Simulation summary

ordered Hf0.75Ti0.25N (space group No. 123) / PBEsol / 298.15 K entropy: 41.76 J/(mol K)
ThAlGeSi (space group No. 63) / PBEsol, quasi-harmonic to first order, at constant pressure / isobaric heat capacity C_p at room temperature (PBEsol): 96.8 J/(mol K)
Cu2ZrIn (space group No. 225) / r2SCAN, harmonic, at constant volume / constant-volume heat capacity at 298 K (r2SCAN, harmonic approximation): 96.0 J/(mol K)
TiNbC2 (space group No. 123) / PBEsol / orientation-averaged linear thermal expansion coefficient α_L(300 K): 5.472 ppm/K / mode-averaged Grüneisen parameter at room temperature: 1.717 / isobaric heat capacity C_p at room temperature: 72.20 J/(mol K) / 298.15 K entropy: 58.32 J/(mol K)
KTbO2 (space group R-3m) / PBEsol, quasi-harmonic to first order, at constant pressure, with the electrons' part, if any / isobaric heat capacity C_p at room temperature (PBEsol): 88.8 J/(mol K)
InBP2 (space group P3m1) / PET-OMAD-S (machine-learned potential) / 298.15 K entropy: 90.92 J/(mol K)
KTaTe2 (space group No. 160), element: Te / a learned potential, harmonic, on a structure that the potential relaxed and DFT didn't / edge ratio ν_high/ν_low of the lowest-lying vibrational band gap predicted by an ML potential (1 for a gapless spectrum): 1 / vibrational zero-point energy calculated with a machine learning force field: 24.8 meV atom⁻¹ / vibrational entropy at 298 K by a learned potential: 153.6 J/(mol K) / Te-projected average phonon frequency ⟨ω⟩ (ML potential): 134 cm⁻¹ / one-dimensional root-mean-square displacement of tellurium at 298 K (MLIP): 0.081 angstrom
chalcopyrite ZnSnAs2 (space group I-42d), element: Sn / r2SCAN+rVV10, harmonic, at constant volume / constant-volume heat capacity at 298 K (r2SCAN, harmonic approximation): 94.0 J/(mol K); vs measured: heat capacity = 96.4 J/(mol K)